Calculated properties

Ge4S3Se5 (C2) by MACE-MPA-0 (machine-learned potential) → unit cell volume 656.2 Å³, number of atoms in the cell 24
CuAu-ordered GaAlAs2 (P-4m2) by LDA → unit cell volume (4 atoms) 90.20 Å³, volume per atom 22.55 Å³